As measured, Ga2O3 (β, C2/m) has a defect level below the conduction band of 31 meV (single crystal, for Si, donor, donor density 1.4e17 cm-3, EFG bulk, temperature-dependent Hall effect) and a defect level below the conduction band of 28 meV, or 0.028 eV (for Si, shallow donor, neutral state of negative-U donor; Si assignment proposed, EPR temperature dependence).
Task: estimate the HSE06 result for Si on Ga's site in β-Ga2O3 [C2/m] (site 4i at 0.09 0 0.29).
Answer: (0/1+) charge transition level above the VBM 4.18 eV and (0/1+) charge transition level below the CBM 0.03 eV

Q: What does HSE06 give for NiPtNbO6 [P4_2nm]?
A: The calculated band gap in one spin channel is 2.76 eV.

Task: estimate the r2SCAN result for HfMn [Pm-3m].
Answer: imaginary part of the dielectric constant due to interband transitions at 0.5 eV 25, imaginary part of the dielectric constant due to interband transitions at 0.75 eV 14, imaginary part of the dielectric constant due to interband transitions at 1 eV 13, imaginary part of the dielectric constant due to interband transitions at 1.25 eV 12, imaginary part of the dielectric constant due to interband transitions at 1.5 eV 8.1 and imaginary part of the dielectric constant due to interband transitions at 2 eV 6.1

Q: What does r2SCAN give for Hf2ON2 [P1]?
A: The energy above hull (E_hull) is 0.0 meV atom⁻¹, the E_coh is 7.50 eV/atom, the calculated density is 10.49 g cm⁻³ and the formation energy per atom including spin-orbit coupling is -2.463 eV/atom.

Task: estimate the r2SCAN+U result for Ba2YCoO5 [P21/c].
Answer: magnetization M 0.00 Bohr magnetons per atom

Q: What does HSE06 give for the (001) facet of AgScCr2O8·2H2O [P-1] (terminated by half a plane of Ag, with O beneath, from the bulk band edges)?
A: The E_vac − E_CBM is 4.90 eV.

Task: estimate the r2SCAN result for La2Zn4Al3Ge [P-4m2].
Answer: V/N 19.9 A^3/atom

Q: What does r2SCAN+rVV10 give for HgBiSb [C2/m]?
A: The resistivity × MFP, worst axis is 44.2 ×10⁻¹⁶ Ω m².

Task: estimate the DD-r2SCANH with spin-orbit coupling result for Ba2AuScO4 [P4/mmm].
Answer: calculated energy gap 3.61 eV

Q: What does r2SCAN+rVV10 give for P213 PtAl(111) on Pnma SrZnO2(001)?
A: The shortest distance across the interface is 1.76 Å and the interface dipole potential is 1.37 eV.

Q: What does PBE0 give for a pair made of S on the O site and Cu in an interstitial position (S_O–Cu_i) in monoclinic HfO2 [P2_1/c] (remark: S_O–Cu_i(+7) may not be converged; the host may rearrange around S_O–Cu_i(+7); a level of S_O–Cu_i may be missing)?
A: The E_b (positive means attraction) for S_O^4+ + Cu_i^3+ -> (S_O-Cu_i)^7+ is -1.33 eV.

Q: What does r2SCAN give for AgZnScSe3 [Cm]?
A: The minimum optical phonon frequency ω_min at the Γ point (imaginary modes negative) is 33.99 cm⁻¹.

Q: What does r2SCAN give for Y2ZnSi2 [P4/mbm]?
A: The average Bader charge of Y is 1.55 e, the average Bader charge of Zn is -0.42 e and the average Bader charge of Si is -1.34 e.

Q: What does r2SCAN give for SrZn3 [Pmmn]?
A: The absorption cross section per particle volume (C_abs/V) for a small sphere immersed in water, 400 to 700 nm is 27 μm²/μm³ and the absorption cross section per particle volume (C_abs/V) for a small sphere immersed in water, 700 to 1350 nm is 3.8 μm²/μm³.

Task: estimate the r2SCAN result for Ba3La [P-6m2].
Answer: calculated density 4.00 g cm⁻³

Task: estimate the r2SCAN result for CoPtSn4 [P4/mmm].
Answer: density of states at the Fermi energy 0.27 per eV per atom